{"formula": "RuBi3O7 (111)", "sg": "C222_1, no. 20", "case": "top layer O, then O, 2 Bi (out of Bi2O) and O and, on the other side, top layer O (out of Bi2O), then O", "xc": "DFT (r2SCAN)", "average surface energy [J/m^2]": 0.55, "position of filled surface states above the valence band edge [eV]": 0.32, "mean direction-averaged surface stress (tensile positive) [N/m]": -0.3}
{"formula": "full-Heusler SnMnRh2 (111)", "case": "top layer Rh, then Sn and, on the other side, top layer Mn, then Rh", "xc": "DFT (r2SCAN)", "average surface energy [J/m^2]": 1.87, "mean direction-averaged surface stress (tensile positive) [N/m]": 1.2}
{"formula": "Sr3Pd2Sn4", "sg": "C2/m", "case": "(20-1) surface, ending in Sr over Pd and, on the other side, ending in Pd over Sr", "xc": "DFT (r2SCAN)", "average surface energy [J/m^2]": 0.81, "mean direction-averaged surface stress (tensile positive) [N/m]": 0.3}
{"formula": "HgIn4Te3", "sg": "Pmn21", "case": "(100) surface, ending in half a plane of In over 2 Te and, on the other side, ending in half a plane of In over HgIn2Te", "xc": "r2SCAN+rVV10", "average surface energy [J/m^2]": 0.41, "mean direction-averaged surface stress (tensile positive) [N/m]": 0.2}
{"formula": "C15 Rh2La (110)", "case": "top layer LaRh, then Rh and, on the other side, top layer Rh, then LaRh", "xc": "DFT (r2SCAN)", "average surface energy [J/m^2]": 1.73, "mean direction-averaged surface stress (tensile positive) [N/m]": 1.6}
{"formula": "AgCu2AsS4", "sg": "I-42m", "case": "(110) surface, ending in S over 2 Cu and, on the other side, ending in AgAsS2 over S", "xc": "DFT (r2SCAN)", "average surface energy [J/m^2]": 0.38, "mean direction-averaged surface stress (tensile positive) [N/m]": 0.8}
{"formula": "InMg2 (0001)", "sg": "P-62m, no. 189", "case": "top layer Mg3In, then Mg3In2 and, on the other side, top layer Mg3In2, then Mg3In", "xc": "DFT (r2SCAN)", "average surface energy [J/m^2]": 0.65, "mean direction-averaged surface stress (tensile positive) [N/m]": 0.1}
{"formula": "Ti2GaC MAX phase", "sg": "P63/mmc", "case": "(0001) surface, ending in Ti over C and, on the other side, ending in Ga over Ti", "xc": "DFT (r2SCAN)", "average surface energy [J/m^2]": 2.27, "mean direction-averaged surface stress (tensile positive) [N/m]": 2.0}
{"formula": "InPdY (10-10)", "sg": "P-62m, no. 189", "case": "top layer In, then Pd and, on the other side, top layer InPdY, then In", "xc": "DFT (r2SCAN)", "average surface energy [J/m^2]": 1.32, "mean direction-averaged surface stress (tensile positive) [N/m]": 1.1}
{"formula": "Fe2ErGe2 (101)", "sg": "I4/mmm, no. 139", "case": "top layer Er, then Fe and, on the other side, top layer Fe, then Ge", "xc": "DFT (r2SCAN)", "average surface energy [J/m^2]": 1.68, "mean direction-averaged surface stress (tensile positive) [N/m]": -0.2}
{"formula": "ordered MgTe0.5S0.5 (101)", "sg": "I-42d, no. 122", "case": "top layer a half-occupied layer of Te, then Mg", "xc": "r2SCAN+rVV10", "average surface energy [J/m^2]": 0.69, "position of filled surface states above the valence band edge [eV]": 0.80, "mean direction-averaged surface stress (tensile positive) [N/m]": 0.4}
{"formula": "barium indium oxide (100)", "sg": "Pmm2, no. 25", "case": "top layer In2O3, then Ba2O2 and, on the other side, top layer Ba2O2, then In2O3", "xc": "DFT (r2SCAN)", "average surface energy [J/m^2]": 0.81, "energy separation of unfilled surface states below the conduction-band bottom [eV]": 0.34, "mean direction-averaged surface stress (tensile positive) [N/m]": 1.5}
{"formula": "zirconium dodecaboride (100)", "sg": "Fm-3m, no. 225", "case": "top layer 4 B, then 4 B and, on the other side, top layer ZrB4, then 4 B", "xc": "DFT (r2SCAN)", "average surface energy [J/m^2]": 2.63, "mean direction-averaged surface stress (tensile positive) [N/m]": 2.1}
{"formula": "CaPdAgGe2", "sg": "I-4m2", "case": "(001) surface, ending in Ca over Ge and, on the other side, ending in Ge over PdAg", "xc": "DFT (r2SCAN)", "average surface energy [J/m^2]": 1.04, "mean direction-averaged surface stress (tensile positive) [N/m]": -1.2}
{"formula": "Gd2CCl", "sg": "R-3m", "case": "(0001) surface, ending in Gd over C and, on the other side, ending in Cl over Gd", "xc": "DFT (r2SCAN)", "average surface energy [J/m^2]": 0.52, "mean direction-averaged surface stress (tensile positive) [N/m]": 0.1}
{"formula": "ordered Mg0.25Zn0.75Te (110)", "sg": "I-42m, no. 121", "case": "top layer MgZnTe2, then Te and, on the other side, top layer Zn2Te, then Te", "xc": "r2SCAN+rVV10", "average surface energy [J/m^2]": 0.44, "mean direction-averaged surface stress (tensile positive) [N/m]": 0.3}